RbSnSe2S (P-1) by r2SCAN+rVV10 shifted to the HSE06 gap → refractive index in the long-wavelength limit 2.42, high-frequency dielectric constant 5.87, real part of the complex refractive index at 589 nm 2.68, birefringence in the long-wavelength limit 0.368, birefringence (λ = 589 nm) 0.514, direct-transition absorption onset at α = 1 × 10⁴ cm⁻¹ 2.28 eV
rock-salt ytterbium arsenide by SCAN → enthalpy of formation -1.30 eV atom⁻¹ [measured: formation enthalpy -61.8 kcal/mol (NaCl structure)]
GeSb2Se4 (R3m) by HSE06 + spin-orbit coupling → undoped thermopower S at 300 K with relaxation time inversely proportional to the DOS -40 uV/K, undoped thermopower S at 600 K with relaxation time inversely proportional to the DOS -35 uV/K, undoped thermopower S at 900 K with relaxation time inversely proportional to the DOS -27 uV/K
Zr5Ge3 contact on SiGe(110) by DFT (r2SCAN) → interfacial energy γ 0.72 J m-2
Ca2CO4 (Pnma), at the lattice parameters of Ca2SiO4 by GW (G0W0 from r2SCAN) → calculated lowest direct band-gap energy E_dir 5.661 eV
Nb3CN2 (Ima2) by SevenNet-0 (machine-learned potential) → average volume per atom 12.0 Å^3/atom
Zr4NiCu (Cmmm) by DFT (r2SCAN) → per-atom electron population of the occupied Zr(4d) states 3.2, zirconium 4d band centre (filled states only, Fermi level at zero) -1.68 eV, per-atom electron population of the occupied Ni(3d) states 8.8, nickel 3d band centre (filled states only, Fermi level at zero) -2.23 eV, per-atom electron population of the occupied Cu(3d) states 9.7, copper 3d band centre (filled states only, Fermi level at zero) -3.53 eV
Ca4ZnO5 (I4) by HISS → c33 191.0 GPa, c44 79.56 GPa, isotropic Poisson ratio (VRH) 0.247, polycrystalline longitudinal sound velocity 7.474 km s⁻¹, polycrystalline transverse sound velocity 4.332 km s⁻¹, Debye characteristic temperature from elastic data 609.9 K
Cs2NaVO4 (P21/m) by DFT (r2SCAN) → αe 8.36, hole polaron coupling constant (Froehlich alpha) 12.8, average LO phonon energy 32 meV
alpha-PbO2-type germanium dioxide(010) slab (Pbcn), 2 O termination above Ge, from the bulk band edges by hybrid DFT (HSE06) → surface electron affinity 5.11 eV
BaMg4Ge3 (P4/mmm), conduction electrons by HSE06 + spin-orbit coupling → largest ratio of power factor to scattering time at 600 K 13 ×10¹⁰ W/(m K² s), largest ratio of power factor to scattering time at 900 K 26 ×10¹⁰ W/(m K² s)
Lu3InN2 (P63/mmc) by optPBE-vdW → D(E) averaged from about 0.4 eV below to about 0.4 eV above EF 0.305 states/eV per atom
AuIrS2 (P63/mmc), at 600 K by DFT (r2SCAN) → cubic force at classical thermal amplitudes (% of harmonic) 18, percentage contribution of four-phonon processes to the scattering of heat-carrying phonons 19, coherence contribution to lattice thermal conductivity in percent 0.00
As3Se4 (R-3m) by r2SCAN+D4 → enthalpy of formation 0.01 eV atom⁻¹
SrPt2Si (P6222) by DFT (r2SCAN) → average partial charge on strontium by Bader partitioning 1.43 e, average partial charge on platinum by Bader partitioning -1.37 e, average partial charge on silicon by Bader partitioning 1.30 e
LaNiRhGe2 (P4/nmm) by DFT (r2SCAN) → real relative permittivity (n² − k²) at 633 nm 3.7, imaginary part of the dielectric constant at a wavelength of 633 nm 17
InAl(BO3)2 (R-3), T = 600 K by DFT (r2SCAN) → grain-interior phonon thermal conductivity parallel to a at 100 nm grain size 7.2 W/m·K, phonon thermal conductivity in the b direction inside one 100 nm grain 7.2 W/m·K, phonon thermal conductivity in the c direction inside one 100 nm grain 4.7 W/m·K
MgAu2O4 (I41/a) by DFT (r2SCAN) → shortest Au–O distance 2.01 Å, shortest Mg–O distance 2.13 Å
GaSc4N5 (I-4) by HISS → Debye characteristic temperature from elastic data 530.1 K
Au8Sn (Immm) by DFT (r2SCAN) → real relative permittivity (n² − k²) at 633 nm -14, imaginary part of the dielectric constant at a wavelength of 633 nm 7.7
Sr2ZnN2 (I4/mmm), conduction electrons by HSE06 + spin-orbit coupling → largest ratio of power factor to scattering time at 300 K 22 ×10¹⁰ W/(m K² s), largest ratio of power factor to scattering time at 600 K 60 ×10¹⁰ W/(m K² s), largest ratio of power factor to scattering time at 900 K 93 ×10¹⁰ W/(m K² s)
Tl2NiRh3F12 (R-3m) by r2SCAN+U → electronic DOS at the Fermi energy 0.25 per eV per atom
CsSm(CO3)2 (C2/c), Cs vacancy by r2SCAN with HSE06 band edges (remark: further charges may be stable) → zero-phonon energy for electron capture at a centre of charge 0 4.53 eV, lattice relaxation energy for electron capture by the 0 charge state 1.56 eV, ⟨ħω⟩ (e⁻ capture, initial q = 0) 83 meV, classical activation energy for non-radiative electron capture by a centre of charge 0 1.41 eV, Eem (radiative e⁻ capture, initial charge 0) 2.97 eV, full width at half maximum of the emission band at 300 K for electron capture at charge 0 0.88 eV
ThPtIn (P-62m) by DFT (r2SCAN) → Drude plasma energy ħΩ_p 2.83 eV, RMS Fermi velocity 4.04 ×10⁵ m/s, resistivity–mean free path product (ρλ) 29.2 ×10⁻¹⁶ Ω m², min. plasma freq. 2.22 eV, maximum plasma frequency 3.75 eV, resistivity × MFP along the best axis 17.9 ×10⁻¹⁶ Ω m²